Calculated properties

* trigonal AcAlOsO₆ (space group P312, No. 149): r²SCAN calculated minimum direct band gap 0.38 eV, calculated E_gap with SO coupling 0.36 eV
* orthorhombic TlSrVO₄ (space group P2₁2₁2₁, No. 19): r²SCAN shear modulus 32.0 GPa, modulus of elasticity 82.3 GPa, negative ratio of transverse to axial strain 0.29, ρ 6.08 g cm⁻³, bulk modulus 64.6 GPa, universal anisotropy index (5G_V/G_R + K_V/K_R − 6) 0.10
* triclinic ZnF₆ (space group P1̄, No. 2): r²SCAN+rVV10 stiffness coefficient c45 1.4 GPa, stiffness coefficient c46 0.6 GPa, stiffness coefficient c56 0.9 GPa
* tetragonal GaAl₃As₄ (space group P4̄m2, No. 115): r²SCAN κ_L along the highest-κ direction at 300 K (r2SCAN, BTE) 51.77 W m⁻¹ K⁻¹
* amorphous Si4O5N2, Os on Si's site, mean over sites: HSE (remark: this method missed its lab check in oxides; a learned potential made the glass; HSE06 spreads holes too much in silica; often inside a band) ε_vert(+1→+2) − E_VBM -1.06 eV, vertical trap depth below the conduction band edge for q = +1 → +2 6.65 eV, ε_vert(-1→-2) − E_VBM 5.83 eV, vertical trap depth below the conduction band edge for q = -1 → -2 -0.37 eV
* cubic Hf₄Ir₇Si₆ (space group Im3̄m, No. 229): r²SCAN real part of the dielectric function at 633 nm 21, ε_2 at 633 nm 13
* orthorhombic Lu₆Ni₂Ga (space group Immm, No. 71): r²SCAN ρλ along the worst axis 44.6 ×10⁻¹⁶ Ω m²
* orthorhombic LaY₇O₁₂ (space group I2₁2₁2₁, No. 24), inner-shell 3d5/2 electrons of La atoms: HSE binding energy with respect to the top of the valence band 826.39 eV
* wolframite-type ZnWO₄, point defect Cr_Zn: r²SCAN with HSE06 band edges (remark: further charges may be stable) number of unpaired spins in charge state +4 0.00, number of unpaired spins in charge state +3 1, number of unpaired spins in charge state +2 2, number of unpaired spins in charge state +1 3, number of unpaired spins in charge state 0 4
* trigonal Rh₅Cu (space group P3̄m1, No. 164): GGA-PBEsol volume per atom 13 Å^3/atom
* wurtsalt ZnZrN₂, point defect Zrᵢ: HSE E(4+/3+) - E_VBM 2.10 eV, E_CBM - E(4+/3+) 1.11 eV
* tetragonal Y₄RuPd₃ (space group P4/mmm, No. 123): r²SCAN colour parameter L* 77, CIELAB red-green coordinate a* 0.00, b* (CIELAB color) 12, chroma (C*_ab) 12
* tellurobismuthite (Bi₂Te₃), point defect Pb_Bi: r²SCAN+rVV10 with HSE06 band edges E(0/-) - E_VBM 0.00 eV, E_CBM - E(0/-) 0.85 eV
* orthorhombic Ba₃Ag₈Zn₃ (space group Immm, No. 71): r²SCAN Ag–Zn nearest-neighbor distance 2.65 Å, Ba–Ag nearest-neighbor distance 3.32 Å
* monoclinic YAs₃O₉ (space group Cc, No. 9): r²SCAN largest linear electro-optic coefficient 1.90 pm/V, maximum electro-optic figure of merit n³r 8.78 pm/V, highest n³r normalized by the relative permittivity in the field direction 1.31 pm/V
* Ta5TiC5Si (space group Cm), neutral H interstitial, 36-atom cell, from the pure elements: BLYP (remark: doubtful: it includes the strain energy of another functional's geometry) ΔE_f 0.5 eV
* trigonal Pb₃SSeTe (space group P3m1, No. 156): HSE calculated VBM–CBM gap 0.8 eV
* hexagonal Ag₂AuV₃S₆ (space group P6̄2m, No. 189): r²SCAN V–S nearest-neighbor distance 2.35 Å, Au–S nearest-neighbor distance 2.36 Å, Ag–S nearest-neighbor distance 2.38 Å
* tetragonal YRhPdGe₂ (space group P4/nmm, No. 129): r²SCAN real part of the dielectric function at 633 nm -4.9, ε_2 at 633 nm 15
* rhombohedral K₃Y₃USe₈ (space group R3̄m, No. 166): r²SCAN+rVV10 magnetic moment per atom 0.0 Bohr magnetons per atom
* tetragonal CaPd₃Ge (space group P4mm, No. 99): r²SCAN+D3(BJ)-ATM formation energy from the elements -0.7 eV/atom
* monoclinic Mg₄Rh₂Bi₅ (space group P2/m, No. 10): r²SCAN width of the hyperbolic region 0.00 eV, interband ε_2 averaged over 800–2500 nm 38
* hexagonal TiTe (space group P6₃/mmc, No. 194): r²SCAN Ti–Te nearest-neighbor distance 2.85 Å
* monoclinic Sr₆SeS₅ (space group C2/m, No. 12), at 300 K: r²SCAN+rVV10 wavenumber below which vibrational modes carry 50% of the heat current 53 cm⁻¹, wavenumber below which vibrational modes carry 90% of the heat current 118 cm⁻¹